Crystal	Method	Remark	Result
trigonal SnS2(0001) with a TiO2(101) (I41/amd) overlayer	r2SCAN+rVV10	-	separation work 0.254 J m-2; shortest interatomic distance across the interface 2.92 Å; interface dipole 0.0434 eV
fcc Cu(111) with a L12 Ni3Si(111) overlayer	r2SCAN+rVV10	-	separation work 4.07 J m-2; shortest interatomic distance across the interface 2.48 Å; ΔΦ (film relative to the substrate) 0.0939 eV
tetragonal BaTe2(101) with a β-Ba2TiO4(010) overlayer	r2SCAN+rVV10	-	separation work 0.753 J m-2; shortest interatomic distance across the interface 2.53 Å; interface dipole -1.61 eV
Cu(001) on LaOBr(001) (matlockite structure)	r2SCAN+rVV10	this method failed a lab check: a work of adhesion's change between two substrates	ideal work of separation (W_sep) 0.440 J m-2; work of adhesion (capped at twice the metal surface energy) 0.437 J m-2; contact angle 142 deg
hexagonal Nb3Te4(10-10) with a CsCl-type LiTl(100) overlayer	r2SCAN+rVV10	-	separation work 1.11 J m-2; shortest interatomic distance across the interface 2.59 Å
CaF2(111)/W(110) interface	r2SCAN+rVV10	this method failed a lab check: a work of adhesion's change between two substrates	ideal work of separation (W_sep) 0.60 J m-2; work of adhesion (capped at twice the metal surface energy) 0.60 J m-2; contact angle 148 deg
trigonal Sb2Te(0001) with an orthorhombic Pd7Se4(100) overlayer	r2SCAN+rVV10	-	separation work 1.44 J m-2; shortest interatomic distance across the interface 2.55 Å
P21/m Bi2In4S9(001) on Cmm2 V2MoO8(010)	r2SCAN+rVV10	-	separation work 0.97 J m-2; shortest interatomic distance across the interface 2.48 Å; interface dipole -0.69 eV
hexagonal Zr5Ge3(10-10) with a Chevrel-phase Mo3Te4(11-20) overlayer	r2SCAN+rVV10	-	separation work 2.25 J m-2; shortest interatomic distance across the interface 2.72 Å; ΔΦ (film relative to the substrate) 1.48 eV
tetragonal InGaSb2(100) [zincblende (110)] with an orthorhombic V2C(010) overlayer	r2SCAN+rVV10	this method failed a lab check: work of separation	separation work 2.46 J m-2
O-terminated PtCoO2(0001)/Os(0001) interface	r2SCAN+rVV10	-	ideal work of separation (W_sep) 3.50 J m-2; work of adhesion (capped at twice the metal surface energy) 3.50 J m-2; contact angle 92 deg; equilibrium interfacial distance d_0 2.03 Å
TiO2(100) (P42/mnm) with a rhombohedral AgInO2(01-12) overlayer	r2SCAN+rVV10	-	separation work 0.893 J m-2; shortest interatomic distance across the interface 1.85 Å; interface dipole -1.19 eV